Calculated properties

[PBEsol+DMFT] VO (vanadium monoxide) (R3̄m), (112̄0) face, 5.3 Å film: electronic heat capacity coefficient γ = 9.586 mJ/(mol K²)
[PBEsol+DMFT] Ba2NiCuAs2 (P-6m2): electronic heat capacity coefficient γ = 7.650 mJ/(mol K²)